First-principles data

| formula | space group | case | functional | remark | result | experiment |
|---|---|---|---|---|---|---|
| monoclinic GaNiLa | C2/m | - | r²SCAN | - | absorption of a small sphere in water (400 to 700 nm) 16 μm²/μm³; absorption of a small sphere in water (700 to 1350 nm) 5.1 μm²/μm³ | - |
| cubic Zn2Ca6N | Fm-3m | - | r²SCAN | - | field gradient Vzz (Ca) -3.74 ×10²¹ V/m²; field gradient's asymmetry (Ca) 0.00; quadrupole coupling size (Ca) 3.69 MHz; highest NQR line (Ca) 0.791 MHz; field gradient Vzz (Zn) 0.00 ×10²¹ V/m²; field gradient Vzz (N) 0.00 ×10²¹ V/m² | - |
| chloromagnesite (MgCl2) | - | shear strain of +5.4% between the [1-100] and [11-20] directions | HSE06+BSE | - | binding energy of the lowest direct exciton 0.648 eV; energy of the lowest bright exciton 6.347 eV; refractive index at 589 nm with excitons 1.828 | unstrained MgCl2 (R-3m): refractive index 1.675 (at 589 nm) |
| tetragonal In6ScY | P4/mmm | - | r²SCAN | - | volume 23.6 Å³ per atom | - |
| TbRhIn5 | P4/mmm | - | r²SCAN | - | elastic constant (C11) 142 GPa; elastic constant (C12) 41.6 GPa; elastic constant (C13) 54.1 GPa; elastic constant (C33) 137 GPa; elastic constant (C44) 38.3 GPa; elastic constant (C66) 34.7 GPa | - |
| tetragonal Mo2PrTlO8 (112) | P4/nnc | outermost layer O, subsurface O and O | r²SCAN | 4f levels left out | filled surface states above valence top 0.25 eV; tensile surface stress averaged over directions 1.1 N/m | - |
| orthorhombic Bi2ZnRa2 | Ibam | - | HSE06 | - | computed band gap 0.78 eV | - |
| monoclinic Cd2BeTe2Se | Cm | - | GGA-PBEsol | - | density 5.612 g/cm³; mean distance to the nearest neighbour 2.539 Å; lattice constant a 22.59 Å; lattice constant b 4.271 Å; lattice constant c 7.367 Å; β of the conventional cell 108.9 ° | - |
| Na5Al(PO4)2F2 | P-3 | - | r²SCAN | - | bulk over shear modulus 1.66; longitudinal sound speed 6.76 km/s; transverse sound speed 3.91 km/s; mean sound speed 4.34 km/s; Debye temperature 572 K; minimum lattice thermal conductivity 1.6 W/(m K) | - |
| cubic BiSc | Pm-3m | - | GGA-PBEsol | - | density of states within about 0.2 eV of the Fermi level 1.475 states/eV per atom | - |
| orthorhombic BiNi (100) | Cmcm | 9.2 Å thin film | MS-PBEl | doubtful: it includes the strain energy of another functional's geometry | surface energy 0.77 J/m² | - |
| monoclinic RhMgCa4 | C2/c | - | r²SCAN | - | permittivity at 633 nm (ε1) -8.0; permittivity at 633 nm (ε2) 7.2 | - |
| triclinic La2SiC | P1 | - | r²SCAN | - | plasma frequency 1.01 eV; rms Fermi velocity 1.39 ×10⁵ m/s; resistivity times mean free path 72.3 ×10⁻¹⁶ Ω m²; lowest plasma frequency 0.91 eV; highest plasma frequency 1.10 eV; resistivity times mean free path along best axis 61.4 ×10⁻¹⁶ Ω m² | - |
| rhombohedral Ag3Y3TeS8 | R-3m | free carriers (electrons) | HSE06+SOC | - | highest power factor over relaxation time (300 K) 11 ×10¹⁰ W/(m K² s); highest power factor over relaxation time (600 K) 26 ×10¹⁰ W/(m K² s); highest power factor over relaxation time (900 K) 33 ×10¹⁰ W/(m K² s) | - |
| hexagonal Bi2Sn3PtCa3 | P-62m | - | r2SCAN+rVV10 | - | mean Bader basin volume (Ca) 15.3 Å³; mean Bader basin volume (Pt) 27.1 Å³; mean Bader basin volume (Sn) 29.6 Å³; mean Bader basin volume (Bi) 42.6 Å³ | - |
| orthorhombic MnMgB4 | Cmmm | - | r²SCAN | - | resistivity times mean free path along worst axis 355 ×10⁻¹⁶ Ω m² | - |